When rock-salt barium sulfide is calculated with RPBE, the conventional cell volume is 276.2 Å³, the number of atoms in the cell is 8 and the volume per atom is 34.53 Å³.
We ran DFT (r2SCAN) on VTa₂C₃ (space group P-3m1, no. 164) and found that its volume of the conventional unit cell is 62.81 Å³ and its number of formula units Z is 1.
We ran EAM (force field) on CoCu₃Ni (space group Cm, no. 8) and found that its unit cell volume is 114.8 Å³, its number of atoms in the cell is 10 and its volume per atom is 11.48 Å³.
When Mg₂Y₆Ga₃Si (space group I4mm, no. 107) is calculated with DFT (PBEsol), the unit cell volume (Z = 2) is 554.6 Å³.
When Fe₃Ni₅ (space group Cmmm, no. 65) is calculated with DFT (r2SCAN), the volume of the unit cell is 176.3 Å³ and the number of atoms in the cell is 16.
We ran DFT (r2SCAN) on rock-salt barium selenide (space group Fm-3m, no. 225) and found that its conventional cell volume is 297.1 Å³, its number of formula units Z is 4 and its volume per atom is 37.14 Å³.
We ran DFT (r2SCAN) on CuAl (space group P-6m2, no. 187) and found that its conventional cell volume (Z = 1) is 26.54 Å³ and its volume per atom is 13.27 Å³.
When SnHf₂Ge₃ (space group I-4m2, no. 119) is calculated with DFT (PBE), the volume of the conventional unit cell is 348.7 Å³, the number of formula units Z is 2 and the volume per atom is 29.06 Å³.
We ran r²SCAN+rVV10 on Sr₂AuSb (space group Fm-3m, no. 225) and found that its volume of the conventional unit cell is 479.8 Å³ and its number of atoms in the cell is 16.
When Cs2FeF4 (space group I4/mmm) is calculated with PET-OMat-S+D3(BJ) (machine-learned potential), the cell volume (14 atoms) is 277.0 Å³.
We ran PET-OMAD-S (machine-learned potential) on Ti3Pt3Ge2Sn (space group I-4m2) and found that its unit cell volume (Z = 2) is 323.5 Å³.
We ran DFT (r2SCAN) on MgRu2Al10 (space group Cmcm) and found that its unit cell volume is 825.2 Å³, its number of formula units Z is 4 and its volume per atom is 15.87 Å³.
When Hf₂IrSi₂ (space group C2/m, no. 12) is calculated with MACE-MPA-0 (machine-learned potential), the cell volume V is 330.8 Å³ and the number of formula units Z is 4.
We ran DFT (PBEsol) on ordered Cs₀.₅Rb₀.₅CuBr₀.₅Cl₁.₅ (space group Cm, no. 8) and found that its cell volume V (16 atoms) is 436.2 Å³.
When HfPbCSn (space group P3m1, no. 156) is calculated with DFT (r2SCAN), the cell volume is 173.4 Å³ and the number of atoms in the cell is 8.
When ScTaO₄ (scandium tantalate) (space group P2₁, no. 4) is calculated with LAK, the unit cell volume is 134.3 Å³ and the number of formula units Z is 2.